BiAgO2 (space group No. 99) | PBE+D3(BJ) | volume of the unit cell (Z = 1) 60.81 Å³
Sc4TiGe2Nb2N10 (space group No. 164) | r²SCAN | volume of the unit cell 212.4 Å³ | number of atoms in the cell 19
InZrPd2 (space group No. 225) | PET-OMat (a learned potential that was trained on PBE), at its own relaxed structure and not DFT's | volume of the unit cell (16 atoms) 290.7 Å³ | volume per atom 18.17 Å³
Si (space group No. 206) | DFT-LDA | volume of the unit cell (16 atoms) 283.7 Å³ | volume per atom 17.73 Å³
KNi2Sb2P2 (space group Immm) | r²SCAN | volume of the unit cell 312.5 Å³ | number of atoms in the cell 14
PbO (space group No. 198) | PET-OMat-S (machine-learned potential) | volume of the unit cell (Z = 4) 166.8 Å³
Cr3LaO6 (space group No. 146) | GGA-PBE | volume of the unit cell (hexagonal axes, 30 atoms) 333.9 Å³ | volume per atom 11.13 Å³
Pb6S5Se (space group No. 12) | GGA-PBEsol | volume of the unit cell 627.9 Å³ | number of formula units Z 2
In2NiBa6 (space group No. 14) | r²SCAN | volume of the unit cell (Z = 2) 836.6 Å³
CuPS (space group No. 62) | HSE | volume of the unit cell (Z = 4) 211.1 Å³ | volume per atom 17.59 Å³
TaHf3CN3 (space group No. 156) | PET-OMat-S (machine-learned potential) | volume of the unit cell 92.96 Å³ | number of atoms in the cell 8
B3ON2F (space group No. 62) | r2SCAN+rVV10 | volume of the unit cell (28 atoms) 273.3 Å³
AlPbGeH (space group No. 156) | PET-MAD-S 1.6 (machine-learned potential) | volume of the unit cell 79.53 Å³ | number of atoms in the cell 4
Sn3Mo2Sb (space group No. 42) | GGA-PBEsol | volume of the unit cell (24 atoms) 486.4 Å³ | volume per atom 20.27 Å³
Sn2Cu2AuAg3 (space group No. 6) | GGA-PBEsol | volume of the unit cell 135.6 Å³ | number of atoms in the cell 8 | volume per atom 16.94 Å³
BiNiLa (space group No. 194) | HSE | volume of the unit cell 148.4 Å³ | number of atoms in the cell 6